{"formula": "hafnium zirconium nitride (HfZrN₂)", "sg": "#12", "xc": "DFT-PBE", "separation of the closest pair of atoms [angstrom]": 2.257}